{"formula": "Na2Ag2Cl3Br", "sg": "P4/mmm", "xc": "PBEsol", "cell volume [Å³]": 173.4, "number of formula units Z": 1}
{"formula": "InIr3Te2S3", "sg": "P212121", "xc": "r2SCAN+rVV10", "unit cell volume (Z = 4) [Å³]": 668.5}
{"formula": "C5Si3", "sg": "P3m1", "xc": "GFN1-xTB (tight binding)", "conventional cell volume (Z = 1) [Å³]": 79.44}
{"formula": "Rb2EuCuCl6", "sg": "I4/mmm", "xc": "r2SCAN+rVV10", "unit cell volume (20 atoms) [Å³]": 552.8, "volume per atom [Å³]": 27.64}
{"formula": "VNi3P3", "sg": "Pmmn", "xc": "r2SCAN+rVV10", "cell volume [Å³]": 169.5, "number of atoms in the cell": 14, "volume per atom [Å³]": 12.11}
{"formula": "Bi2Sn3I6", "sg": "R-3m", "xc": "r2SCAN+rVV10", "volume of the unit cell (hexagonal axes, Z = 3) [Å³]": 1318}
{"formula": "fcc Ni", "xc": "PBE", "unit cell volume (4 atoms) [Å³]": 43.53, "volume per atom [Å³]": 10.88}
{"formula": "Ba8Ta14WTcO48", "sg": "C2", "xc": "r²SCAN", "unit-cell volume [Å³]": 2249, "number of formula units Z": 2, "volume per atom [Å³]": 15.62}